Simulation summary

Ag1 Cu2 Sc3 [P4/mmm]
functional: r2SCAN
plasma frequency: 4.89 eV
rms Fermi velocity: 4.99 ×10⁵ m/s
resistivity times mean free path: 10.9 ×10⁻¹⁶ Ω m²
lowest plasma frequency: 4.75 eV
highest plasma frequency: 4.95 eV
resistivity times mean free path along best axis: 10.2 ×10⁻¹⁶ Ω m²

In1 Mg2 Ru1 [Imm2]
functional: r2SCAN
plasma frequency: 3.42 eV
rms Fermi velocity: 5.96 ×10⁵ m/s
resistivity times mean free path: 25.4 ×10⁻¹⁶ Ω m²
lowest plasma frequency: 2.17 eV
highest plasma frequency: 4.63 eV
resistivity times mean free path along best axis: 14.4 ×10⁻¹⁶ Ω m²

Mg3Ag2 [I4/mmm]
functional: r2SCAN
plasma frequency: 7.67 eV
rms Fermi velocity: 12.7 ×10⁵ m/s
resistivity times mean free path: 11.0 ×10⁻¹⁶ Ω m²
lowest plasma frequency: 7.65 eV
highest plasma frequency: 7.70 eV
resistivity times mean free path along best axis: 10.9 ×10⁻¹⁶ Ω m²

Cs2PaU3O12 [R-3m]
functional: r2SCAN
plasma frequency: 0.24 eV
rms Fermi velocity: 0.27 ×10⁵ m/s
resistivity times mean free path: 243 ×10⁻¹⁶ Ω m²
lowest plasma frequency: 0.02 eV
highest plasma frequency: 0.30 eV
resistivity times mean free path along best axis: 163 ×10⁻¹⁶ Ω m²